Simulation summary

Formula, Space group, Theory, Remark, Mean Fermi velocity ⟨vF⟩ [10⁵ m/s]
tetragonal GaInZrY, P4mm, TPSS, doubtful, 2.910